First-principles data

Calculations on La3Au7Ge4 [C2/m] with DFT-r2SCAN yield a mass per unit volume of 11.79 g/cm3, an energy above the lowest-energy combination of other phases of 30 meV atom⁻¹, a crystal binding energy relative to isolated atoms of 4.32 eV/atom and a density of states at the Fermi energy of 0.35 per eV per atom.
Calculations on Pb2IBrF2 [P4mm, #99] with G0W0 with spin-orbit coupling yield a calculated band-gap energy of 3.4 eV.
With r²SCAN with HSE06 band edges, we obtain for Ho on Cu's site in Cu2B2SeS3 [C2] (remark: further charges may be stable) a zero-phonon line for hole capture in charge state +1 of 1.49 eV, a lattice relaxation energy for hole capture by the +1 charge state of 0.80 eV, an average phonon energy for hole capture in charge state +1 of 28 meV, a lower bound on the Huang–Rhys factor S for hole capture in charge state +1 of 28.0, a classical hole capture barrier from the configuration coordinate diagram (initial charge +1) of 0.15 eV and a luminescence peak if a centre of charge +1 captures a hole radiatively of 0.69 eV.
With DFT-r2SCAN, we obtain for Zr4GeC2S [P-6m2, #187] an elastic shear modulus of 104 GPa, a tensile modulus of 258 GPa, a Poisson coefficient of 0.23, a mass per unit volume of 6.38 g/cm3, a modulus of hydrostatic compression of 160 GPa and a universal anisotropy of 0.07.
With DFT-r2SCAN, we obtain for La4Mg7Ge6 [C2/m, #12] a 5d orbital population per La atom (occupied states) of 2.3, an EF-referenced center of mass of the occupied La 5d partial DOS of -2.30 eV, a 4f orbital population per La atom (occupied states) of 0.2, an EF-referenced center of mass of the occupied La 4f partial DOS of -1.54 eV, a 4s orbital population per Ge atom (occupied states) of 1.5 and an EF-referenced center of mass of the occupied Ge 4s partial DOS of -8.55 eV.
Calculations on Na2TiOS2 [P2_1/c, #14] with DFT-HSE06 yield a calculated lowest direct bandgap of 3.65 eV and a calculated fundamental gap including spin–orbit effects of 3.65 eV.
Calculations on MgHf2N [R-3m] (started as C2/m) with DFT-r2SCAN yield a V/N of 17 A^3/atom.
Calculations on BaAl2TeO6 [C2/c, #15] with DFT-r2SCAN yield a 5p orbital population per Ba atom (occupied states) of 5.9, a band center ε_5p − E_VBM of occupied Ba states of -10.39 eV, a 3p orbital population per Al atom (occupied states) of 0.7, a band center ε_3p − E_VBM of occupied Al states of -3.74 eV, a 5s orbital population per Te atom (occupied states) of 1.4 and a band center ε_5s − E_VBM of occupied Te states of -8.23 eV.